crystal; space group; theory; result
Eu2In6Cd intermetallic; P-3m1, #164; PBEsol; "cell volume V 231.5 Å³; number of atoms in the cell 9"
MgZnCdSe2Te; P1, #1; r²SCAN; "cell volume V 334.3 Å³; number of formula units Z 2"
TaRhNi4 intermetallic; F-43m, #216; PBEsol; "cell volume (Z = 4) 283.3 Å³; volume per atom 11.80 Å³"
chalcopyrite CuBSe2; I-42d; r²SCAN; "conventional cell volume 270.4 Å³; number of atoms in the cell 16; volume per atom 16.90 Å³"